Simulation summary

formula, symmetry, case, method, result
Ca5Co2Sc2O12, C2, -, r2SCAN+U, conduction-band effective mass along b 24 m_0; m_e* at 19° from the (100) plane normal 30 m_0
Ba3In2P4, C2/c, "neutral V_In defect, In-rich", r2SCAN+rVV10, defect formation energy (no ionic relaxation) 4.35 eV; total magnetic moment change ΔM 1 Bohr magnetons
KPt6AgB2, P6/mmm, -, r²SCAN, bandgap calculated with spin–orbit coupling (SOC) 0.00 eV
Sr2P2S6, P2_1/c, -, "the study of doping limits (r2SCAN, against HSE06's band edges)", n-type doping limit (E_CBM − E_F) 1.248 eV